Simulation summary

DFT-r2SCAN run on β-Ga2O3 (No. 12), nitrogen substitutional on oxygen paired with a sulfur substitutional on oxygen (remark: N_O–S_O(+5) may not be converged; the host may rearrange around N_O–S_O(+5)) finished: metastable ε(5+/4+) − Ev = 0.21 eV
DFT-r2SCAN run on CeScSi (No. 139) finished: cerium 5d density of states at the Fermi energy per eV per cerium atom = 0.72, cerium 4f density of states at the Fermi energy per eV per cerium atom = 1.23, scandium 3d density of states at the Fermi energy per eV per scandium atom = 0.84, silicon 3p density of states at the Fermi energy per eV per silicon atom = 0.097